Computed values

1. Ga2IrGe (space group Cmcm): r²SCAN (remark: metallic, and in good metals electrons carry most of the heat) ratio of bulk to shear moduli (K/G) 2.89, v_l 4.30 km s⁻¹, shear wave velocity 2.09 km s⁻¹, mean sound velocity v_m 2.35 km s⁻¹, Debye temperature θ_D 276 K, κ_L,min 0.73 W m⁻¹ K⁻¹
2. VOF3 (space group P21/c): r²SCAN+rVV10 bulk modulus 23 GPa
3. InNi4Ca2Ge3 (space group P-4m2): r²SCAN d_NN(Ni–Ge) 2.34 Å, d_NN(Ni–In) 2.52 Å, d_NN(Ca–Ni) 3.14 Å
4. Cd2Mg2TeSe3 (space group C2): r²SCAN and r²SCAN+rVV10 (remark: signs depend on the cell's orientation) r61 -2.24 pm/V, r43 2.11 pm/V, r32 2.09 pm/V, r12 -2.09 pm/V, r41 1.63 pm/V, r52 1.37 pm/V
5. interface of GaAs0.6875P0.3125 with Hg0.5Zn0.375Mg0.125S, coherently strained to (110)-oriented GaAs: HSE06 with spin–orbit coupling valence band step from Hg0.5Zn0.375Mg0.125S to GaAs0.6875P0.3125 1.01 eV, calculated band gap E_g of GaAs0.6875P0.3125 1.50 eV, calculated band gap E_g of Hg0.5Zn0.375Mg0.125S 1.70 eV
6. Au3Pd5 (space group Cmmm): r²SCAN atomic volume 15.9 Å³ per atom
7. C20H20N6NiO10 (space group P-1): r²SCAN+rVV10 net magnetic moment μ 0.04 μB per atom
8. ZnMg3S4 (space group P-43m), electron trapped by its own lattice distortion: r²SCAN (remark: no self-trapped carrier was found) self-trapping energy E_ST 0.00 eV
9. HgTm2 (space group I4/mmm): Meep, on r²SCAN polarization extinction ratio (PER) of the wire grid at 365 nm 25.8 dB, 365 nm transmittance as a wire-grid polarizer 67 %
10. AlGaIn3Sb5 (space group Imm2): PET-OMAD-S (machine-learned potential) Debye temperature from elastic constants 215.0 K
11. NH4Fe(SO4)2·2H2O (space group P1): r²SCAN+U+rVV10 shifted to the HSE06 gap RI (long-wavelength limit) 1.65, high-frequency dielectric constant 2.71, RI at 589 nm 1.68, Δn (long-wavelength limit) 0.082, optical anisotropy Δn (589 nm) 0.100, reciprocal dispersive power 25
12. iridium (Ir) (space group P42/mnm): r²SCAN formation energy 0.15 eV/atom
13. MoGeSi (space group P3212): r²SCAN net magnetic moment μ 0.00 μB per atom
14. Pb3In3IrNi5 (space group Pmm2): r²SCAN atomic volume 18.3 Å³ per atom
15. ThMgRb2Se4 (space group P2/m): r²SCAN+D3(BJ)+SOC effective mass of electrons 0.74 m₀
16. AuCsTeSe2 (space group C2/c), (001) surface plane, 14.5 Å thin film: r²SCAN+D4 VBM depth below vacuum 4.90 eV